{"compound": "cubic Ag4TeO4S", "space_group": "P213", "system": "point defect Br_S, 1 in every 4 substituted", "method": "r2SCAN meta-GGA", "theoretical maximum gap around the Fermi energy [eV]": 0.875, "theoretical gap between the highest occupied and lowest unoccupied levels [eV]": 0.000}
{"compound": "monoclinic Hf4Sn4Ge8SO31", "space_group": "Cm", "method": "r2SCAN meta-GGA", "theoretical maximum gap around the Fermi energy [eV]": 1.702, "theoretical gap between the highest occupied and lowest unoccupied levels [eV]": 1.702}